Calculated properties

[TPSS] SrPbHf2O6 [#51], ordered Pmma structure with 67% unlike-atom pairs (remark: doubtful: it includes the strain energy of another functional's geometry): relative energy vs. Imm2 ordering = 0.516 meV per atom
[HSE06+D3(BJ)] SbAs [#51], ordered Pmma structure with 67% unlike-atom pairs (remark: doubtful: it includes the strain energy of another functional's geometry): relative energy vs. Imm2 ordering = 58.70 meV per atom